Simulation summary

| Crystal | Space group | System | Method | Remark | Result |
|---|---|---|---|---|---|
| hexagonal Ti6IrTe2 | No. 189 | - | r²SCAN | - | mean Bader charge (Ti) 1.07 e; mean Bader charge (Ir) -2.82 e; mean Bader charge (Te) -1.79 e |
| Mo4C3 | R-3m | - | vdW-DF-cx | - | density of states within about 0.2 eV of the Fermi level 0.519 states/eV per atom |
| orthorhombic lithium tantalate | No. 62 | vacant Ta site | r²SCAN with HSE06 band edges | - | transition level above valence band (0/-1) 1.58 eV; transition level below conduction band (0/-1) 2.66 eV; transition level above valence band (-1/-5) 1.85 eV; transition level below conduction band (-1/-5) 2.39 eV |
| monoclinic CaMgAg2Au3 | No. 5 | - | r²SCAN | doubtful | density of states within about 0.2 eV of the Fermi level 0.322 states/eV per atom |
| RuPdGa2 | P4/mmm | - | r²SCAN | - | bulk modulus 195 GPa |
| TaMnPt2 | P4/mmm | - | r²SCAN + SOC | - | orbital moments (spins along c, Ta) -0.071 μB |
| trigonal HfVI6 | No. 162 | - | r²SCAN+D3(BJ) | not the ground state | lowest optical phonon at the zone centre (negative if imaginary) 37.68 cm⁻¹ |
| monoclinic Na2LiCa6N3Se3 | No. 12 | - | PBEsol | - | formation energy -1.16 eV/atom |
| tetragonal BaZnSn3 | No. 107 | 119Sn Mössbauer resonance | r²SCAN | - | mean isomer shift against CaSnO3 or SnO2 2.32 mm/s |
| monoclinic Zn4(C2O4)(PO4)2·2H2O | No. 14 | - | r²SCAN+rVV10 | - | computed least direct gap 3.93 eV |
| tetragonal V5MnFe4 | No. 123 | +3% biaxial strain in the (001) plane, other dimensions held | PBEsol | - | mean distance to the nearest neighbour 2.503 Å; shortest distance from Fe to its first shell of neighbours 2.501 Å; longest distance from Fe to its first shell of neighbours 2.514 Å |
| monoclinic SrBiMn2O6 | No. 8 | - | r²SCAN+U | - | electrons per atom (filled shells, Bi 6s) 1.8; band centre from the Fermi level (filled shells, Bi 6s) -9.28 eV; electrons per atom (filled shells, Bi 6p) 1.3; band centre from the Fermi level (filled shells, Bi 6p) -4.30 eV; electrons per atom (filled shells, Mn 3d) 4.9; band centre from the Fermi level (filled shells, Mn 3d) -4.40 eV |
| La2Ni4PdSi3 | P-4m2 | - | r²SCAN | - | electrons per atom (filled shells, Pd 4d) 9.3; band centre from the Fermi level (filled shells, Pd 4d) -3.35 eV; electrons per atom (filled shells, Si 3p) 3.0; band centre from the Fermi level (filled shells, Si 3p) -3.25 eV |
| tetragonal SrAu4Cd2 | No. 139 | - | PBEsol + SOC | - | resistivity at 300 K 13.0 μΩ cm |
| CuNbAl2 | P4/mmm | on the lattice of TiNbAl2 | PBEsol | - | density of states within about 0.2 eV of the Fermi level 0.311 states/eV per atom; mean Fermi velocity 5.361 10⁵ m/s |
| monoclinic C16H14ClNO | No. 4 | - | r²SCAN+rVV10 shifted to the HSE06 gap | - | refractive index at 589 nm (at 4° from c) 1.73; refractive index at 589 nm (along b) 1.84; refractive index at 589 nm (nearly perpendicular to the bc plane) 1.84 |
| tetragonal Cs2OsBr2Cl4 | No. 139 | - | r²SCAN+rVV10 | - | volume 30.3 Å³/atom |
| rhombohedral Sc2LuAlO6 | No. 148 | - | PBEsol | - | long-wavelength refractive index (mean over directions) 2.076; birefringence (extraordinary less ordinary index) -0.234 |
| tetragonal Hf4MoIr3 | No. 139 | - | r²SCAN | - | elastic constant (C11) 339 GPa; elastic constant (C12) 165 GPa; elastic constant (C13) 131 GPa; elastic constant (C33) 378 GPa; elastic constant (C44) 83.0 GPa; elastic constant (C66) 80.6 GPa |
| MgBePbSiAs4 | C2 | - | SCAN | - | computed band gap 0.33 eV |
| GdFeB4 | Pbam | - | r²SCAN | - | resistivity times mean free path along worst axis 59.8 ×10⁻¹⁶ Ω m²; spin polarisation of current -48 % |
| Cs3Ge2S4 | C2/c | - | r²SCAN+rVV10 | - | mean Bader basin volume (Cs) 38.8 Å³; mean Bader basin volume (Ge) 21.2 Å³; mean Bader basin volume (S) 35.3 Å³ |
| hexagonal Mg2ZnBN3 | No. 194 | - | r²SCAN | - | electron Frohlich coupling 0.792; electron polaron binding 57 meV; electron polaron mass 0.29 m_e |
| rhombohedral Hf2Nb2WC5 | No. 160 | neutral vacant Nb site (site 1 of 2), 40-atom cell | PBEsol | - | density of states within about 0.4 eV of the Fermi level 0.234 states/eV per atom |